Calculated properties

* ZnV7O17 in P2: r²SCAN+U volume of the conventional unit cell 737.5 Å³, number of atoms in the cell 50
* thortveitite (Sc₂Si₂O₇): GGA-PBE volume of the conventional unit cell 259.4 Å³, number of atoms in the cell 22
* Au5NiAs in P4/mmm: vdW-DF3-opt1 volume of the conventional unit cell 122.2 Å³, number of formula units Z 1
* W2TeO9 in Cmmm: PET-OMat-S (machine-learned potential) volume of the conventional unit cell (24 atoms) 369.3 Å³
* Ce₂AsON in I-4m2, no. 119: r²SCAN volume of the conventional unit cell 183.7 Å³, number of formula units Z 2
* ScAl₂N₃ in P3m1, no. 156: GGA-PBEsol volume of the conventional unit cell 139.8 Å³, number of formula units Z 2
* Ac₃O₄Br in P4/mmm, no. 123: AM05 volume of the conventional unit cell (Z = 1) 173.8 Å³, volume per atom 21.72 Å³
* Cs4OI2 in I4/mmm: GGA-PBEsol volume of the conventional unit cell 637.8 Å³, number of atoms in the cell 14
* Pd₆Na₂P in Fm-3m, no. 225: r²SCAN volume of the conventional unit cell (36 atoms) 589.7 Å³
* PdPtZr₆ in Pm-3, no. 200: GGA-PBEsol volume of the conventional unit cell 157.2 Å³, number of atoms in the cell 8
* RbPSe₆ in Pca2₁, no. 29: r²SCAN+rVV10 volume of the conventional unit cell 922.2 Å³, number of atoms in the cell 32, volume per atom 28.82 Å³
* AgH₄MoNS₄ in I-4, no. 82: vdW-DF-C09 volume of the conventional unit cell (Z = 2) 340.3 Å³, volume per atom 15.47 Å³
* CoRu3Sn8 in P422: HSE volume of the conventional unit cell (Z = 1) 227.1 Å³
* Cu₄Pt₂Pd₃ in C2/m, no. 12: r²SCAN volume of the conventional unit cell 244.3 Å³, number of formula units Z 2
* VGaO₄ in P3₁21, no. 152: r²SCAN+U volume of the conventional unit cell (Z = 3) 278.1 Å³
* WTaSi in Pnma, no. 62: r²SCAN volume of the conventional unit cell 184.7 Å³, number of atoms in the cell 12
* RuHfTi₄ in P4/mmm, no. 123: r²SCAN volume of the conventional unit cell 102.7 Å³, number of atoms in the cell 6
* SnCo₄V₄Si₃ in P-43m, no. 215: r²SCAN volume of the conventional unit cell 164.7 Å³, number of atoms in the cell 12, volume per atom 13.72 Å³
* InNaSe₂ in Fdd2, no. 43: r²SCAN+rVV10 volume of the conventional unit cell 848.6 Å³, number of formula units Z 8
* L12 Pt3In in Pm-3m: PET-MAD-S 1.6 (machine-learned potential) volume of the conventional unit cell 64.76 Å³, number of atoms in the cell 4
* Cs2NaP7 in P21/c: r²SCAN+rVV10 volume of the conventional unit cell (40 atoms) 1158 Å³
* K₃NiO₄ in P-1, no. 2: r²SCAN+U volume of the conventional unit cell (16 atoms) 273.4 Å³
* TaNb₄C₂N₃ in P-6m2, no. 187: AM05 volume of the conventional unit cell 108.4 Å³, number of atoms in the cell 10
* Co₅TiAs in P4/mmm, no. 123: r²SCAN (remark: doubtful) volume of the conventional unit cell (7 atoms) 84.91 Å³